First-principles data

GGA-PBEsol run on monoclinic Cd3S2Te (No. 8) finished: conventional cell volume = 664.4 Å³, number of atoms in the cell = 24, volume per atom = 27.68 Å³
DFT-LDA run on cubic Be4FeGe (No. 216) finished: conventional cell volume = 203.0 Å³, number of formula units Z = 4, volume per atom = 8.458 Å³
GGA-PBEsol run on trigonal Ni2AuSn2 (No. 156) finished: conventional cell volume = 83.32 Å³, number of formula units Z = 1
PET-OMat-S (machine-learned potential) run on MoCo3Si4 (R3) finished: conventional cell volume (hexagonal axes) = 290.1 Å³, number of formula units Z = 3, volume per atom = 12.09 Å³
r²SCAN+rVV10 run on monoclinic K2Pb2S3 (No. 12) finished: conventional cell volume = 430.3 Å³, number of formula units Z = 2
SevenNet-l3i5+D3(BJ) (machine-learned potential) run on rhombohedral RbNa2Au3Bi2 (No. 166) finished: conventional cell volume (hexagonal axes, 24 atoms) = 644.5 Å³
r²SCAN+rVV10 run on tetragonal MgZn2BeTe4 (No. 121) finished: conventional cell volume (Z = 2) = 444.3 Å³
r²SCAN+rVV10 run on monoclinic Al(OH)2Br·2H2O (No. 15) finished: conventional cell volume = 515.5 Å³, number of formula units Z = 4
GFN1-xTB (tight binding) run on rhombohedral Ti3V2N5 (No. 166) finished: conventional cell volume (hexagonal axes, Z = 3) = 251.9 Å³
r2SCAN meta-GGA run on tetragonal Ti4N5 (No. 87) finished: conventional cell volume (Z = 2) = 183.2 Å³
HISS run on NbRhCu2Ni2 (Imm2) finished: conventional cell volume (12 atoms) = 146.2 Å³
WC run on tetragonal Ta2Ir (No. 139) finished: conventional cell volume = 99.64 Å³, number of formula units Z = 2
PET-OMat-S (machine-learned potential) run on cubic Ba2TaMnO6 (No. 225) (remark: not the ground state) finished: conventional cell volume = 554.4 Å³, number of formula units Z = 4
PET-MAD-S 1.6 (machine-learned potential) run on Ta7V6 (R-3m) finished: conventional cell volume (hexagonal axes, 39 atoms) = 625.9 Å³
GGA-PBEsol run on Au2SnBi (Pmmn) finished: conventional cell volume = 190.1 Å³, number of formula units Z = 2, volume per atom = 23.77 Å³
AM05+SOC run on δ-tantalum(III) nitride (No. 225) finished: conventional cell volume = 83.68 Å³, number of formula units Z = 4